DFT results

Q: What does PBEsol give for W₄Ir₃RhCo₂ [C2, #5]?
A: The unit-cell volume (20 atoms) is 277.9 Å³ and the volume per atom is 13.89 Å³.

Q: What does PBEsol give for MgScGa [F-43m, #216]?
A: The unit-cell volume is 263.3 Å³ and the number of formula units Z is 4.

Task: estimate the r²SCAN result for YPt₂Ge₂ [P4/nmm, #129].
Answer: unit-cell volume (10 atoms) 184.5 Å³

Task: estimate the LDA result for CuIn₃P₂Se₂ [P-4m2, #115].
Answer: unit-cell volume 191.9 Å³, number of atoms in the cell 8 and volume per atom 23.99 Å³

Task: estimate the PBEsol result for Hf₂IrAg [P4/mmm, #123].
Answer: unit-cell volume 71.55 Å³, number of atoms in the cell 4 and volume per atom 17.89 Å³

Task: estimate the BEEF-vdW result for Ca₂Pd₄SiGeAs₂ [Amm2, #38].
Answer: unit-cell volume 385.1 Å³ and number of atoms in the cell 20

Q: What does PBEsol give for galena (lead sulfide) [Fm-3m, #225]?
A: The unit-cell volume is 205.6 Å³, the number of formula units Z is 4 and the volume per atom is 25.70 Å³.

Task: estimate the rev-vdW-DF2 result for Ti₂Sn₂S₅Se₃ [Pm, #6].
Answer: unit-cell volume 267.5 Å³ and number of atoms in the cell 12

Q: What does PBEsol give for AlB4N3P2 [Imm2]?
A: The unit-cell volume is 184.5 Å³ and the number of formula units Z is 2.

Q: What does MACE-MPA-0+D3(BJ) (machine-learned potential) give for SrSc₂TiO₆ [Imm2, #44]?
A: The unit-cell volume is 249.4 Å³ and the number of atoms in the cell is 20.

Q: What does HSE06 give for Hf₈Rh₂AgAu [I4/mmm, #139]?
A: The unit-cell volume (24 atoms) is 473.3 Å³ and the volume per atom is 19.72 Å³.

Task: estimate the r²SCAN result for Be4BN [I41/amd].
Answer: unit-cell volume (24 atoms) 171.1 Å³

Task: estimate the OFR2 result for AuGeAs [R3m, #160].
Answer: unit-cell volume (hexagonal axes, Z = 3) 214.8 Å³ and volume per atom 23.87 Å³

Q: What does PBEsol give for PbAl₂TiO₆ [I-42m, #121]?
A: The unit-cell volume (20 atoms) is 200.8 Å³.

Q: What does MACE-MPA-0 (machine-learned potential) give for Au₁₃Cu₂ [P-1, #2]?
A: The unit-cell volume is 260.9 Å³, the number of atoms in the cell is 15 and the volume per atom is 17.40 Å³.

Q: What does r²SCAN give for Mn₂₁Ru₂C₆ [Fm-3m, #225]?
A: The unit-cell volume (Z = 4) is 1292 Å³.

Q: What does r2SCAN+rVV10 give for IrSbSe4 [C2/m]?
A: The unit-cell volume (12 atoms) is 286.4 Å³.

Q: What does r²SCAN give for NaGdPt₆B₂ [P6/mmm, #191]?
A: The unit-cell volume is 152.3 Å³, the number of atoms in the cell is 10 and the volume per atom is 15.23 Å³.

Task: estimate the r²SCAN result for Nb4Se3S [P-6m2].
Answer: unit-cell volume (8 atoms) 139.5 Å³

Task: estimate the BLYP result for InGa₃Al₂As₆ [P3m1, #156].
Answer: unit-cell volume (12 atoms) 312.1 Å³

Task: estimate the r²SCAN result for lithium hexafluoroniobate [Fm-3m, #225].
Answer: unit-cell volume 472.0 Å³, number of atoms in the cell 32 and volume per atom 14.75 Å³

Q: What does rVV10 give for PtSeS [P2/m, #10]?
A: The unit-cell volume (Z = 4) is 255.7 Å³ and the volume per atom is 21.31 Å³.

Task: estimate the MACE-MPA-0 (machine-learned potential) result for YLuAgO2 [I4mm].
Answer: unit-cell volume (Z = 2) 180.5 Å³

Task: estimate the MACE-MPA-0 (machine-learned potential) result for BeZn₂S₂Se [Imm2, #44].
Answer: unit-cell volume 230.9 Å³ and number of formula units Z 2